Simulation summary

Calculations on ordered Sb2Se2.25S0.75 (space group P-1) with r2SCAN and r2SCAN+rVV10 yield a static dielectric constant of 65.

Calculations on YBiO4 (space group I41/a) with GW (G0W0 from r2SCAN) yield a calculated band gap of 2.6 eV.

Calculations on VPd4Au (space group Pmmm) with r²SCAN yield a formation energy of -0.2 eV/atom.

With r²SCAN, we obtain for La2Rh2Sn (space group P4/mbm) an interband ε2 (3 eV) of 15 and an interband ε2 (5 eV) of 8.6.